Q: What does SevenNet-0+D3(BJ) (machine-learned potential) give for monoclinic HSe2Ta (space group Cm, no. 8)?
A: The volume is 18.2 Å³/atom.

Q: What does r2SCAN+rVV10 give for monoclinic C3H11IN2 (space group P2_1/c, no. 14)?
A: The ΔE_hull is 58 meV/atom, the atomization energy per atom is 3.80 eV/atom, the density is 2.00 g/cm^3 and the SOC-corrected formation energy is -0.278 eV/atom.

Task: estimate the PBEsol+DMFT result for tetragonal FeIr3 (space group P4/mmm, no. 123).
Answer: max. long-lived d moment (PM state) 0.887 Bohr magnetons and largest instantaneous d-shell moment m_inst 2.059 Bohr magnetons

Task: estimate the hybrid DFT (HSE06) result for a randomly mixed alloy of CuSc0.367Ga0.633O2 (space group R-3m, no. 166).
Answer: calculated band gap with SOC 2.89 eV, calculated minimum direct band gap over the sampled k-points 3.86 eV and calculated bandgap bowing coefficient b 0.72 eV

Task: estimate the DFT (r2SCAN) result for monoclinic In2S4Sc (space group C2/m, no. 12).
Answer: ΔE_f -1.19 eV/atom

Q: What does DFT (r2SCAN) give for hexagonal CrNiP (space group P-62m, no. 189)?
A: The plasma frequency ω_p is 1.82 eV, the RMS Fermi velocity is 2.63 ×10⁵ m/s, the resistivity–mean free path product (ρλ) is 42.5 ×10⁻¹⁶ Ω m², the minimum plasma frequency is 1.79 eV, the largest intraband plasma frequency is 1.88 eV and the best-axis ρλ is 37.9 ×10⁻¹⁶ Ω m².

Task: estimate the DFT (r2SCAN) result for CsTi3O6 (space group Immm).
Answer: density 4.19 g/cm^3, ΔE vs. competing phases -10 meV/atom, atomization energy per atom 6.30 eV/atom and DOS at E_F 0.37 per eV per atom

Q: What does AM05 give for a Ge dopant on a Ti site (GeTi) in cubic AlCTi3 (space group Pm-3m, no. 221) (sublattice concentration 1/24)?
A: The density of states within about 0.4 eV of the Fermi energy is 0.697 states/eV per atom.